First-principles data

We ran r2SCAN+rVV10 and r2SCAN on Bi2Te3 [R3m, no. 160] and found that its Frohlich constant for electrons is 0.278, its electron polaron binding energy is 4.1 meV, its polaron effective mass m*_p (electron) is 0.12 m_e, its Fröhlich α (holes) is 0.379, its hole polaron stabilization energy is 5.6 meV and its polaron mass for holes is 0.23 m_e.
We ran r2SCAN+rVV10 and r2SCAN on β-SeO2 [Pmc21] and found that its Frohlich constant for electrons is 2.45, its electron polaron binding energy is 159 meV, its Fröhlich α (holes) is 3.54, its hole polaron stabilization energy is 239 meV, its polaron mass for holes is 6.3 m_e and its ⟨ħω_LO⟩ is 64 meV.
We ran DFT (r2SCAN) on As4GeSnZn2 [I-4, no. 82] and found that its Frohlich constant for electrons is 0.035, its electron polaron binding energy is 1.1 meV, its polaron effective mass m*_p (electron) is 0.034 m_e, its Fröhlich α (holes) is 0.112 and its hole polaron stabilization energy is 3.4 meV.
We ran DFT (r2SCAN) on CuFO2Sr2 [R-3m, no. 166] and found that its Frohlich constant for electrons is 3.41, its electron polaron binding energy is 135 meV, its polaron effective mass m*_p (electron) is 1.9 m_e, its Fröhlich α (holes) is 15.5 and its ⟨ħω_LO⟩ is 38 meV.
We ran r2SCAN+rVV10 and r2SCAN on Cl9Cs3Lu2 [R-3c, no. 167] and found that its Frohlich constant for electrons is 8.04 and its ⟨ħω_LO⟩ is 20 meV.
We ran r2SCAN+rVV10 and r2SCAN on rocksalt SSr [Fm-3m, no. 225] and found that its Frohlich constant for electrons is 1.75, its electron polaron binding energy is 65 meV, its polaron effective mass m*_p (electron) is 0.60 m_e, its Fröhlich α (holes) is 2.35, its hole polaron stabilization energy is 88 meV and its polaron mass for holes is 1.5 m_e.
We ran DFT (r2SCAN) on In2O5P [P-1, no. 2] and found that its Frohlich constant for electrons is 2.57, its electron polaron binding energy is 143 meV, its polaron effective mass m*_p (electron) is 1.2 m_e, its Fröhlich α (holes) is 5.04, its hole polaron stabilization energy is 292 meV and its polaron mass for holes is 13 m_e.
When BaCl2·H2O [Pnma, no. 62] is calculated with DFT (r2SCAN), the Frohlich constant for electrons is 3.55, the electron polaron binding energy is 113 meV, the polaron effective mass m*_p (electron) is 0.97 m_e, the Fröhlich α (holes) is 7.22 and the ⟨ħω_LO⟩ is 30 meV.
When Rb2Ti4O9 [C2/m] is calculated with DFT (r2SCAN), the Frohlich constant for electrons is 7.03 and the ⟨ħω_LO⟩ is 71 meV.
We ran DFT (r2SCAN) on CSi [P3m1, no. 156] and found that its Frohlich constant for electrons is 0.342, its electron polaron binding energy is 42 meV, its polaron effective mass m*_p (electron) is 0.39 m_e and its ⟨ħω_LO⟩ is 121 meV.
We ran DFT (r2SCAN) on Li2O3Ta [C2/m, no. 12] and found that its Frohlich constant for electrons is 3.18, its electron polaron binding energy is 219 meV, its polaron effective mass m*_p (electron) is 3.8 m_e, its Fröhlich α (holes) is 3.45, its hole polaron stabilization energy is 241 meV and its polaron mass for holes is 4.3 m_e.
We ran r2SCAN+rVV10 and r2SCAN on Bi3O2S3 [I4/mmm, no. 139] and found that its Frohlich constant for electrons is 0.926, its electron polaron binding energy is 30 meV and its ⟨ħω_LO⟩ is 33 meV.
We ran DFT (r2SCAN) on B4O7Pb [Pmn21, no. 31] and found that its Frohlich constant for electrons is 2.88, its electron polaron binding energy is 176 meV, its polaron effective mass m*_p (electron) is 1.2 m_e, its Fröhlich α (holes) is 4.87, its hole polaron stabilization energy is 307 meV and its polaron mass for holes is 6.9 m_e.
When BiIn2SbO8 [Cmmm] is calculated with DFT (r2SCAN), the Frohlich constant for electrons is 0.791, the electron polaron binding energy is 46 meV, the polaron effective mass m*_p (electron) is 0.20 m_e, the Fröhlich α (holes) is 2.50, the hole polaron stabilization energy is 149 meV and the polaron mass for holes is 2.8 m_e.
We ran DFT (r2SCAN) on CaF4Mg [C2/c, no. 15] and found that its Frohlich constant for electrons is 4.06, its electron polaron binding energy is 243 meV, its polaron effective mass m*_p (electron) is 1.5 m_e, its Fröhlich α (holes) is 15.5 and its ⟨ħω_LO⟩ is 56 meV.
When pyrochlore Y2Ti2O7 [Fd-3m] is calculated with DFT (r2SCAN), the Frohlich constant for electrons is 2.49, the electron polaron binding energy is 205 meV, the polaron effective mass m*_p (electron) is 1.8 m_e and the ⟨ħω_LO⟩ is 80 meV.